DFT results

DFT (LDA) gives CSi3 in P3m1 a D(E) averaged from about 0.2 eV below to about 0.2 eV above EF of 0.219 states/eV per atom and a mean Fermi speed of 5.699 10⁵ m/s.

DFT (PBEsol) predicts that hcp Sc in P63/mmc (at 4.5 GPa) has a D(E) averaged from about 0.2 eV below to about 0.2 eV above EF of 1.822 states/eV per atom, a mean Fermi speed of 2.487 10⁵ m/s, an orientationally averaged unscreened plasma frequency of 4.236 eV, an intraband plasma energy for polarisation parallel to the basal plane of 3.435 eV, an intraband plasma energy for polarisation parallel to the c axis of 5.499 eV and an orientation-averaged ρλ product of 8.147 10⁻¹⁶ Ω m².

DFT (PBEsol) predicts that AlB2-type TiB2 in P6/mmm has a D(E) averaged from about 0.2 eV below to about 0.2 eV above EF of 0.130 states/eV per atom, an orientationally averaged unscreened plasma frequency of 3.588 eV, an intraband plasma energy for polarisation parallel to the basal plane of 3.695 eV, an intraband plasma energy for polarisation parallel to the c axis of 3.365 eV, an orientation-averaged ρλ product of 22.93 10⁻¹⁶ Ω m² and a ρλ figure of merit for basal-plane transport of 21.07 10⁻¹⁶ Ω m².

DFT (PBEsol) gives BaZn in Pm-3m a D(E) averaged from about 0.2 eV below to about 0.2 eV above EF of 0.727 states/eV per atom, a mean Fermi speed of 6.349 10⁵ m/s, an orientationally averaged unscreened plasma frequency of 5.075 eV and an orientation-averaged ρλ product of 12.94 10⁻¹⁶ Ω m².